Calculated properties

* Sr2YAgSe4 (P2/m): r2SCAN unit cell volume 218.6 Å³, number of atoms in the cell 8
* tetragonal perovskite BaTiO3: PBEsol cell volume (Z = 1) 63.81 Å³
* NaOH·3H2O (Cm): r2SCAN+rVV10 conventional cell volume 193.2 Å³, number of atoms in the cell 24
* Mg4ZnSe5 (I-4m2): WC unit cell volume 514.8 Å³, number of atoms in the cell 20
* ZrWSi2 (Pmmm): LDA unit cell volume (Z = 1) 61.70 Å³
* LiAlS2 (I-42d): r2SCAN volume of the conventional unit cell 317.0 Å³, number of formula units Z 4
* CuAgZnTiS4 (I-4): r2SCAN0 cell volume 325.5 Å³, number of atoms in the cell 16, volume per atom 20.34 Å³
* InGaSSe (P3m1): PET-OMAD-S+D3(BJ) (machine-learned potential) volume of the unit cell 93.40 Å³, number of formula units Z 1
* VPSe (Immm): r2SCAN (remark: doubtful) unit cell volume (12 atoms) 186.2 Å³
* Y2Mg3P4 (P63mc): r2SCAN volume of the conventional unit cell 401.8 Å³, number of atoms in the cell 18
* inverse perovskite Sc3InN: r2SCAN cell volume (Z = 1) 88.40 Å³, volume per atom 17.68 Å³
* NbSi4C5 (R3m): GFN1-xTB (tight binding) volume of the unit cell (hexagonal axes) 354.1 Å³, number of atoms in the cell 30
* SiO2 (Ama2): PBEsol cell volume V 368.7 Å³, number of atoms in the cell 24
* Mg2Cu (Fddd): PET-OMat-S (machine-learned potential) unit cell volume (Z = 16) 865.0 Å³
* Ti4SiGe3 (Cm): r2SCAN+rVV10 cell volume V (16 atoms) 272.2 Å³
* Pd2TeSe2 (R-3m): rev-vdW-DF2 unit cell volume (hexagonal axes) 630.9 Å³, number of formula units Z 6
* NbNi (P21/m): r2SCAN cell volume V 56.38 Å³, number of formula units Z 2
* Ga3N2P (Cmc21): HSE06 unit cell volume (Z = 4) 332.6 Å³
* LaPtAuIn (R3m): r2SCAN unit-cell volume (hexagonal axes) 278.6 Å³, number of formula units Z 3
* LiYS2 (R-3m): PBEsol unit cell volume (hexagonal axes, 12 atoms) 235.4 Å³, volume per atom 19.62 Å³
* Mg2Zr2Zn (I4/mmm): LDA cell volume (10 atoms) 194.8 Å³, volume per atom 19.48 Å³
* ZnGa2SiP4 (I-42m): r2SCAN+D4 cell volume (16 atoms) 309.7 Å³
* ZrIr (Pm-3m): PET-OMat (a learned potential that was trained on PBE), at its own relaxed structure and not DFT's unit cell volume 36.12 Å³, number of formula units Z 1
* HfTeSe4 (P2/m): r2SCAN+rVV10 unit cell volume (Z = 1) 160.7 Å³
* Lu2Si2O7 (C2/m): PBEsol unit cell volume 276.4 Å³, number of atoms in the cell 22, volume per atom 12.56 Å³
* Na2BaSiTe4 (I-42m): mBEEF cell volume (Z = 2) 575.6 Å³, volume per atom 35.98 Å³
* La2Se2HF (P-6m2): PBEsol cell volume V (6 atoms) 118.4 Å³
* NaBaOsH7 (C2221): r2SCAN unit cell volume (Z = 4) 508.8 Å³
* CsCl-type LiAg (Pm-3m): PBE volume of the unit cell (Z = 1) 32.08 Å³, volume per atom 16.04 Å³
* Rb4KNaAs2 (P-6m2): PET-OMat-S (machine-learned potential) cell volume V (8 atoms) 320.3 Å³
* LaIrGe (P4/nmm): r2SCAN+rVV10 unit cell volume (6 atoms) 130.8 Å³
* ScPt2Hg (P4/mmm): PBEsol cell volume V (4 atoms) 67.89 Å³